Calculated properties

compound, symmetry, functional, result
CuCsBrCl, "Cmcm, orthorhombic", r²SCAN+rVV10, Bader partial charge averaged over Cs sites 0.84 e; Bader partial charge averaged over Cu sites 0.57 e; Bader partial charge averaged over Br sites -0.66 e; Bader partial charge averaged over Cl sites -0.74 e
RhSrAs2, "Cmcm, orthorhombic", r2SCAN meta-GGA, Bader partial charge averaged over Sr sites 1.43 e; Bader partial charge averaged over Rh sites -0.43 e; Bader partial charge averaged over As sites -0.50 e
Ru5MnZr6, "Immm, orthorhombic", r2SCAN meta-GGA, Bader partial charge averaged over Zr sites 1.50 e; Bader partial charge averaged over Mn sites -0.87 e; Bader partial charge averaged over Ru sites -1.62 e
InPt4Rh4, "I4/mmm, tetragonal", r2SCAN meta-GGA, Bader partial charge averaged over Rh sites 0.03 e; Bader partial charge averaged over Pt sites -0.28 e; Bader partial charge averaged over In sites 1.00 e
Ag2GeAsSe4, "P1, triclinic", r2SCAN meta-GGA, Bader partial charge averaged over Ag sites 0.39 e; Bader partial charge averaged over Ge sites 0.71 e; Bader partial charge averaged over As sites 0.57 e; Bader partial charge averaged over Se sites -0.51 e
CoSb3P6O24, "P1, triclinic", r²SCAN+U, Bader partial charge averaged over Co sites 1.97 e; Bader partial charge averaged over Sb sites 3.29 e; Bader partial charge averaged over P sites 3.91 e; Bader partial charge averaged over O sites -1.47 e
C12H16Br2, "P2_1/c, monoclinic", r²SCAN+rVV10, Bader partial charge averaged over C sites -0.02 e; Bader partial charge averaged over H sites 0.04 e; Bader partial charge averaged over Br sites -0.19 e
Zn2PbCs3F9, "P-3m1, trigonal", r2SCAN meta-GGA, Bader partial charge averaged over Cs sites 0.91 e; Bader partial charge averaged over Pb sites 1.58 e; Bader partial charge averaged over Zn sites 1.51 e; Bader partial charge averaged over F sites -0.81 e
Zn5Au6Hf, "P2/m, monoclinic", r2SCAN meta-GGA, Bader partial charge averaged over Hf sites 1.86 e; Bader partial charge averaged over Au sites -0.79 e; Bader partial charge averaged over Zn sites 0.57 e
Sc4PSe3, I4/mmm, r2SCAN meta-GGA, Bader partial charge averaged over Sc sites 1.62 e; Bader partial charge averaged over P sites -1.98 e; Bader partial charge averaged over Se sites -1.50 e
C14H20CoSi2, "P2_1, monoclinic", r²SCAN+rVV10, Bader partial charge averaged over Co sites 0.79 e; Bader partial charge averaged over Si sites 2.19 e; Bader partial charge averaged over C sites -0.43 e; Bader partial charge averaged over H sites 0.04 e
Zr3SiO, Cmcm, r2SCAN meta-GGA, Bader partial charge averaged over Zr sites 1.17 e; Bader partial charge averaged over Si sites -2.04 e; Bader partial charge averaged over O sites -1.49 e
IrIn2O6, "Pnnm, orthorhombic", r2SCAN meta-GGA, Bader partial charge averaged over In sites 2.01 e; Bader partial charge averaged over Ir sites 2.31 e; Bader partial charge averaged over O sites -1.06 e
Ga2AgNi2, "P4/mbm, tetragonal", r2SCAN meta-GGA, Bader partial charge averaged over Ni sites -0.33 e; Bader partial charge averaged over Ag sites -0.02 e; Bader partial charge averaged over Ga sites 0.34 e
ZrCe2Sr3As6, "C2/m, monoclinic", r²SCAN+rVV10, Bader partial charge averaged over Sr sites 1.41 e; Bader partial charge averaged over Ce sites 1.66 e; Bader partial charge averaged over Zr sites 1.85 e; Bader partial charge averaged over As sites -1.57 e
SnInBiBr6, "P-31c, trigonal", r²SCAN+rVV10, Bader partial charge averaged over Bi sites 1.52 e; Bader partial charge averaged over In sites 0.79 e; Bader partial charge averaged over Sn sites 1.20 e; Bader partial charge averaged over Br sites -0.58 e